DFT results

Calculations on inverse spinel NiFe2O4 (No. 74) with PBEsol, at 300 K with vibrations, on the crystal relaxed again in that yield a cell volume of 278.6 Å³, a number of formula units Z of 4 and a volume per atom of 9.950 Å³. With optB88-vdW, we obtain for Ti2WCu6 (No. 191) a cell volume of 118.2 Å³ and a number of atoms in the cell of 9. Calculations on BaSc2Si2 (No. 99) with GGA-PBE yield a cell volume (5 atoms) of 168.4 Å³. Calculations on Ba2YWO6 (No. 84) with r2SCAN+U yield a cell volume (Z = 2) of 299.0 Å³ and a volume per atom of 14.95 Å³. With GGA-PBEsol, we obtain for Pt7Sb (Fm-3m) a cell volume (32 atoms) of 501.0 Å³. With r2SCAN meta-GGA, we obtain for BaSr2Mg (No. 99) a cell volume (4 atoms) of 197.7 Å³. With GGA-PBEsol, we obtain for BaPbBO3Br (P3) a cell volume (Z = 1) of 156.4 Å³. Calculations on TiTaB4 (No. 191) with r2SCAN meta-GGA yield a cell volume of 52.80 Å³ and a number of formula units Z of 1.